First-principles data

[r²SCAN+U] CaV5O7 [#4]: bulk modulus = 181 GPa